Simulation summary

## Ba3AlF9 (Pnma)
r2SCAN results
effective mass of holes in the b direction: 1.2 m_e

## C9H12N4O3 (P-1)
r2SCAN+rVV10 results
hole effective mass mh* at 4° from the (100) normal: 8.7 m_e

## stannite Cu2CdGeS4
r2SCAN results
basal-plane hole effective mass: 0.90 m_e
hole effective mass along the c axis: 0.85 m_e

## Rb2K2HgAs2 (R-3m)
r2SCAN+rVV10 results
basal-plane hole effective mass: 2.3 m_e
hole effective mass along the c axis: 3.0 m_e

## Rb2Mg3GeAs4 (C222)
r2SCAN+rVV10 results
effective mass of holes in the b direction: 0.47 m_e
effective hole mass parallel to a: 0.99 m_e
hole effective mass along the c axis: 1.4 m_e

## Sr2Pb2ErCu3O8 (P4/mmm)
r2SCAN results
basal-plane hole effective mass: 0.38 m_e

## Na4Rh3VS8 (R-3m)
r2SCAN results
basal-plane hole effective mass: 3.5 m_e

## RbMoCl6 (Cm)
r2SCAN+U+rVV10 results
hole effective mass mh* at 3° from the (100) normal: 9.8 m_e
effective mass of holes in the b direction: 12 m_e

## C6H10GdN3O11P2 (C2/c)
r2SCAN+rVV10 results
effective mass of holes in the b direction: 5.7 m_e
hole effective mass mh* at 15° from the (100) normal: 24 m_e

## Pr2O2(CO3) (Cmcm)
r2SCAN results
hole effective mass along the c axis: 1.3 m_e
effective mass of holes in the b direction: 2.3 m_e
effective hole mass parallel to a: 2.9 m_e

## Cr2S3 (P-1)
r2SCAN results
hole effective mass along a direction 20° from [11−1]: 1.3 m_e
hole effective mass along a direction 21° from [1−10]: 1.9 m_e
hole effective mass along a direction 12° from [111]: 2.1 m_e

## C2H5N9O (P21/c)
r2SCAN+rVV10 results
effective hole mass along a direction tilted 21° from the c axis: 4.2 m_e
effective mass of holes in the b direction: 8.7 m_e
hole effective mass along a direction 14° from [101]: 14 m_e

## C14H10BrMnN2O3S (P-1)
r2SCAN+rVV10 results
hole effective mass along a direction 25° from [11−1]: 11 m_e
hole effective mass along a direction 15° from [101]: 30 m_e

## InCr5Se8 (C2/m)
r2SCAN results
hole effective mass along a direction 16° from [10−1]: 0.65 m_e
effective mass of holes in the b direction: 2.2 m_e
hole effective mass along a direction 24° from [101]: 5.3 m_e

## PdSeO3 (P21/m)
r2SCAN+rVV10 results
effective mass of holes in the b direction: 1.1 m_e
hole effective mass mh* at 30° from the (100) normal: 3.1 m_e
effective hole mass along a direction tilted 30° from the c axis: 6.9 m_e

## BiGaO3 (R3c)
r2SCAN results
basal-plane hole effective mass: 1.9 m_e
hole effective mass along the c axis: 2.7 m_e

## NaAlAs2O7 (P21/c)
r2SCAN results
hole effective mass along the c axis: 2.6 m_e
effective mass of holes in the b direction: 6.6 m_e

## Rb4Fe2S5 (P-1)
r2SCAN+rVV10 results
effective hole mass parallel to a: 3.5 m_e

## SrB2C2 (I4/mcm)
r2SCAN results
basal-plane hole effective mass: 0.44 m_e
hole effective mass along the c axis: 1.1 m_e

## PtGe2Te2Se2 (C2/m)
r2SCAN+rVV10 results
effective mass of holes in the [10−1] direction: 0.23 m_e
effective mass of holes in the b direction: 0.46 m_e
hole effective mass along a direction 14° from [101]: 0.90 m_e

## Cs3NaHg2H8 (P-3m1)
r2SCAN results
basal-plane hole effective mass: 2.5 m_e
hole effective mass along the c axis: 4.4 m_e

## RaPoI (Immm)
r2SCAN+rVV10 results
effective hole mass parallel to a: 0.63 m_e
effective mass of holes in the b direction: 1.1 m_e

## CdHfGeO5 (C2/c)
r2SCAN results
hole effective mass along a direction 7° from [101]: 2.2 m_e
hole effective mass along a direction 2° from [10−1]: 6.2 m_e
effective mass of holes in the b direction: 11 m_e

## La18Ni12O41 (Cm)
r2SCAN+U results
hole effective mass along a direction 6° from [101]: 1.1 m_e
hole effective mass along a direction 20° from [10−1]: 8.9 m_e